PET-OMat-S (machine-learned potential) gives Li₂NiCo₃O₈ [R3m, #160] a unit cell volume (hexagonal axes) of 401.4 Å³ and a number of formula units Z of 3.